- RuAl(110)/HfGeO4(001) stack: r2SCAN+rVV10 with HSE06 band edges electron barrier height 1.69 eV
- protactinium bromide (PaBr3) (space group P-1, no. 2): r2SCAN+rVV10 energy per unit area required to peel a layer from the bulk 11.9 meV/Å^2, E_exf per atom 61 meV per atom, exfoliation energy from a more stable stacking 12.2 meV/Å^2, monolayer IP 4.48 eV
- SnSm4PTe2 (space group P2/m, no. 10), on the lattice of La4SnPTe2: DFT-PBEsol calculated electronic band gap 0.00 eV
- La2Pd4GaAl intermetallic (space group P-3m1, no. 164): DFT-r2SCAN Bader volume averaged over La sites 22.1 Å^3, Bader volume averaged over Pd sites 23.1 Å^3, Bader volume averaged over Ga sites 17.3 Å^3, Bader volume averaged over Al sites 11.5 Å^3
- NbPd2 intermetallic (space group Immm, no. 71), +2.4% biaxial strain in the (001) plane, other dimensions held: DFT-PBEsol density of states within about 0.2 eV of the Fermi energy 0.652 states/eV per atom, average electron speed at the Fermi level 5.193 10⁵ m/s, strain energy 26.26 meV per atom, average in-plane stress (tensile positive) 10.75 GPa
- BaSi7N10 (space group Pc, no. 7): DFT-r2SCAN V_zz(Ba) -6.13 ×10²¹ V/m², asymmetry parameter η of the Ba EFG tensor 0.18, absolute value of eQV_zz/h at the barium nucleus 35.0 MHz, frequency of the uppermost Ba NQR line 17.6 MHz
- Ru3Mn3NbTa2Ti3 (space group Cmm2, no. 35): r2SCAN+rVV10 calculated electronic band gap 0.00 eV
- NaErS2(10-14) grown on Cu2ZnSnSe4(001): r2SCAN+rVV10 with HSE06 band edges (remark: 4f levels left out) valence band offset of NaErS2 with respect to Cu2ZnSnSe4 -1.29 eV, conduction band offset of NaErS2 with respect to Cu2ZnSnSe4 1.08 eV
- Cs3TcF7 (space group P4/mbm): DFT-r2SCAN V_zz(Tc) 0.93 ×10²¹ V/m², asymmetry parameter η of the Tc EFG tensor 0.25, absolute value of eQV_zz/h at the technetium nucleus 2.89 MHz, frequency of the uppermost Tc NQR line 0.479 MHz
- calcium tetraboride (CaB4) (space group P4/mbm, no. 127), (100) surface, terminated by Ca over B: DFT-r2SCAN average surface stress (f_xx + f_yy)/2 (positive in tension) -0.4 N/m
- La2ScAu3Ga4 intermetallic (space group P-4m2, no. 115): DFT-r2SCAN absolute value of eQV_zz/h at the scandium nucleus 4.44 MHz, frequency of the uppermost Sc NQR line 0.950 MHz
- DyCuSi (space group P63/mmc), (0001) surface, ending in half a plane of Dy over CuSi: DFT-r2SCAN surface energy per unit area 1.71 J/m^2
- In2AgPo3At (space group P1, no. 1): DFT-r2SCAN lattice constant a 4.602 angstrom, b lattice parameter 7.941 angstrom, unit-cell parameter c 8.177 angstrom
- lead platinum sulfide (PbPtS) (space group P213, no. 198): DFT-HSE06 calculated E_g^dir 0.67 eV
- ScInGa2N4 (space group R-3m), -1.2% biaxial strain in the (0001) plane: DFT-r2SCAN atomic volume 10.5 Å^3/atom
- potassium lanthanum neptunium selenide (K4La3NpSe8) (space group R-3m, no. 166): r2SCAN+rVV10 shifted to the HSE06 gap calculated blueshift of the absorption onset from the bandgap 0.10 eV, optical absorption edge at 10 μm⁻¹ (direct transitions only) 3.87 eV, α at 589 nm (direct transitions only) 0.62 per μm, limiting efficiency of a 0.5-micrometre-thick solar cell based on the direct absorption spectrum 18.7 %